1. cubic Mo1 N4 Ti3 (space group No. 221): r2SCAN+DMFT at 600 K with no U on the anions daylight transmittance of a metal's 10 nm film by DMFT 50 %, solar absorptance of a flat surface by DMFT 29.4 %, reflectance at 5000 nm by DMFT 96 %, paramagnet's gap in DMFT's optics 0.0 eV